We ran r²SCAN on NbMnAs<sub>2</sub> in Pnma, No. 62 and found that its net magnetic moment is 0.00 μB/atom. We ran r²SCAN on NiIr<sub>2</sub>Pt in I-4m2, No. 119 and found that its net magnetic moment is 0.26 μB/atom.